smithsonite (CO3Zn) was studied in G0W0@r2SCAN, before the exciton, where its calculated E_g (G0W0, no excitonic correction) equals 6.90 eV.
Within G0W0@r2SCAN, before the exciton, BaAlH5 [Pna21] is found to have a calculated E_g (G0W0, no excitonic correction) of 4.72 eV.
CdCl6Rb4 [R-3c] was studied in G0W0@r2SCAN, before the exciton, where its calculated E_g (G0W0, no excitonic correction) equals 7.02 eV.
BeCaO4Si [P1] was studied in G0W0@r2SCAN, before the exciton, where its calculated E_g (G0W0, no excitonic correction) equals 8.48 eV.
BrNTi [Pca2_1] was studied in G0W0@r2SCAN, before the exciton, where its calculated E_g (G0W0, no excitonic correction) equals 3.62 eV.
Na2LiPO4 [Pc] was studied in G0W0@r2SCAN, before the exciton, where its calculated E_g (G0W0, no excitonic correction) equals 8.38 eV.
Al2MgS4 [Pc] was studied in G0W0@r2SCAN, before the exciton, where its calculated E_g (G0W0, no excitonic correction) equals 5.80 eV.
Na2O6SbTa [P2_1/m] was studied in G0W0@r2SCAN, before the exciton, where its calculated E_g (G0W0, no excitonic correction) equals 4.93 eV.
CaO5SiTi [C2/c] was studied in G0W0@r2SCAN, before the exciton, where its calculated E_g (G0W0, no excitonic correction) equals 5.39 eV.
BaCdS2 [Pnma] was studied in G0W0@r2SCAN, before the exciton, where its calculated E_g (G0W0, no excitonic correction) equals 3.02 eV.
Within G0W0@r2SCAN, before the exciton, RbAcS2 [R-3m] is found to have a calculated E_g (G0W0, no excitonic correction) of 4.49 eV.
BeH4Li2 [P2_1/c] was studied in G0W0@r2SCAN, before the exciton, where its calculated E_g (G0W0, no excitonic correction) equals 7.27 eV.